CsZn2(BO3)Cl2 (R32)
functional: r2SCAN
electric field gradient (EFG) Vzz at oxygen nuclei: -6.22 ×10²¹ V/m²
η of the EFG at O: 0.95
magnitude of the O quadrupole coupling constant: 3.85 MHz
highest-frequency O NQR line: 1.03 MHz
electric field gradient (EFG) Vzz at chlorine nuclei: 9.88 ×10²¹ V/m²
η of the EFG at Cl: 0.00

GaHfSe3 (P63/mmc)
functional: r²SCAN+rVV10
modulus of elasticity in shear: 23 GPa
E-modulus: 57 GPa